CaBiS3 [C2/m]; r2SCAN+SOC; unit cell volume 549.0 Å³; number of atoms in the cell 20
sodium bismuth fluoride (NaBiF4) [No. 166]; PBE; unit cell volume (hexagonal axes) 279.1 Å³; number of atoms in the cell 18
Cs2Y2Cd2Te5Se [No. 38]; PET-OMat-S+D3(BJ) (machine-learned potential); cell volume 845.4 Å³; number of atoms in the cell 24
vacancy-ordered double perovskite Rb2TiCl6 [Fm-3m]; PET-OMAD-S (machine-learned potential); unit-cell volume (Z = 4) 971.5 Å³
C49 zirconium disilicide; LDA; unit-cell volume (12 atoms) 192.2 Å³
TaAg5 [No. 12]; EAM (force field); unit cell volume 208.1 Å³; number of formula units Z 2; volume per atom 17.34 Å³
ScRhPtSn [No. 119]; PBEsol; cell volume V (8 atoms) 132.3 Å³
Re3Si [No. 225]; MACE-MPA-0 (machine-learned potential); volume of the conventional unit cell (Z = 4) 227.7 Å³
Cu2CdSiS3Se [No. 8]; r2SCAN+D3(BJ)-ATM; unit cell volume (Z = 2) 313.8 Å³
Ba2InO3F [No. 129]; r²SCAN; cell volume 243.0 Å³; number of formula units Z 2
AsOF [No. 4]; LDA; unit-cell volume (Z = 2) 85.86 Å³
NiCu2Sn2Sb2 [Cm]; PBEsol; unit-cell volume (14 atoms) 273.9 Å³